First-principles data

Within r2SCAN, Dy3NS3 (Pnma) is found to have an electron DOS mass m_de of 0.63 m_0, an effective conduction band density of states (300 K) of 1.3e+19 per cm³, an energy distance from the lowest conduction band to the next of 0.28 eV, an effective hole mass of 1.4 m_0, a DOS effective mass m*_DOS (holes) of 1.8 m_0 and a hole effective density of states (Nv) at 300 K of 6.3e+19 per cm³.